According to DFT-r2SCAN, the cubic HgTe (110) surface [#216] has a surface energy σ of 0.1 J/m^2.
At the DFT-r2SCAN level, the (02-21) surface of Pr-Rh-Pd compound Pr3Rh7Pd2 [#166] shows a surface energy σ of 1.8 J/m^2.
According to DFT-r2SCAN, the (100) surface of Fe3B2 [P4/mbm] (ending in half a plane of Fe over B) has a surface energy σ of 3.1 J/m^2.
At the r²SCAN+U level, the (210) surface of Mg6MnO8 [Fm-3m] shows a surface energy σ of 1.9 J/m^2.
According to r²SCAN+U, the (101) surface of calcium manganese oxide CaMnO3 [#62] (remark: may be polar) has a surface energy σ of 1.5 J/m^2.
According to DFT-PBEsol, the (001) surface of Ta-Pt-Ni compound TaPt3Ni [#15] (film thickness 8.9 Å) has a surface energy σ of 2.3 J/m^2.
According to DFT-r2SCAN, the (100) surface of Tm-Ni-Cd compound TmNi4Cd [#216] (top layer a half-occupied layer of Tm, then 2 Ni) has a surface energy σ of 2.0 J/m^2.
At the DFT-r2SCAN level, the (010) surface of U-Ti-Tc compound UTi3Tc4 [#47] shows a surface energy σ of 2.2 J/m^2.
At the DFT-r2SCAN level, the (131) surface of Mn-Co compound Mn3Co [#63] shows a surface energy σ of 2.2 J/m^2.
According to DFT-r2SCAN, the (101) surface of Tb-Fe-Al compound TbFe4Al8 [#139] has a surface energy σ of 1.9 J/m^2.
At the DFT-r2SCAN level, the (01-18) surface of Zr-Ta-Fe compound Zr3TaFe8 [#160] shows a surface energy σ of 2.6 J/m^2.
According to DFT-r2SCAN, the As2Se3 (401) surface [#12] has a surface energy σ of 0.1 J/m^2.
At the DFT-r2SCAN level, the Ga3BN4 (11-1) surface [#8] shows a surface energy σ of 1.4 J/m^2.
According to r²SCAN+rVV10, the (100) surface of K3SbO [P-1] has a surface energy σ of 0.3 J/m^2.
At the DFT-r2SCAN level, the (111) surface of iron beryllium silicide FeBe2Si [#216] shows a surface energy σ of 1.2 J/m^2.
According to DFT-r2SCAN, the (0001) surface of Mn-Be compound MnBe3 [#194] has a surface energy σ of 2.1 J/m^2.
At the DFT-r2SCAN level, the (100) surface of manganese nickel phosphide Mn6Ni16P7 [#225] shows a surface energy σ of 2.0 J/m^2.
According to DFT-r2SCAN, the (110) surface of MgCdSeS [Pna21] has a surface energy σ of 0.5 J/m^2.
According to DFT-r2SCAN, the (20-1) surface of SrCO3 [C2/c] (remark: perhaps lowered by a distortion) has a surface energy σ of 0.2 J/m^2.
At the DFT-r2SCAN level, the (10-14) surface of potassium lanthanum tin selenide KLaSn3Se5 [#160] shows a surface energy σ of 0.4 J/m^2.
According to DFT-r2SCAN, the BeSiSbP (021) surface [#9] (remark: may be polar) has a surface energy σ of 1.0 J/m^2.
According to r²SCAN+rVV10, the (001) surface of barium gold phosphide Ba2AuP [#141] has a surface energy σ of 0.5 J/m^2.
At the DFT-r2SCAN level, the (0001) surface of Ta5Nb2 [P6/mmm] shows a surface energy σ of 2.5 J/m^2.
According to r²SCAN+rVV10, the (001) surface of barium magnesium sulfide BaMgS2 [#62] (film thickness 20.7 Å) has a surface energy σ of 0.8 J/m^2.
According to r²SCAN+rVV10, the (201) surface of Cd-In compound CdIn [#123] has a surface energy σ of 0.6 J/m^2.
According to RPBE, the (11-24) surface of Cs-Hg-Bi compound CsHgBi [#194] has a surface energy σ of 0.1 J/m^2.
At the DFT-r2SCAN level, the (110) surface of CaFe2Al8Si2 [Cmcm] (no spin) shows a surface energy σ of 1.4 J/m^2.
At the DFT-r2SCAN level, the (110) surface of Ir15Ga16 [Fm-3m] shows a surface energy σ of 1.3 J/m^2.
According to DFT-r2SCAN, the In4GeS4 (110) surface [#205] has a surface energy σ of 0.7 J/m^2.
According to DFT (LDA), the (110) surface of vanadium tungsten germanide VWGe4 [#12] (film thickness 12.2 Å) (remark: doubtful: it includes the strain energy of another functional's geometry) has a surface energy σ of 1.9 J/m^2.
According to r²SCAN+rVV10, the (001) surface of scandium vanadium silicide ScVSi [#129] has a surface energy σ of 1.3 J/m^2.
According to DFT-r2SCAN, the (001) surface of dysprosium silver selenide DyAgSe2 [#19] (top layer Se, then DyAg, Se and Se) has a surface energy σ of 0.5 J/m^2.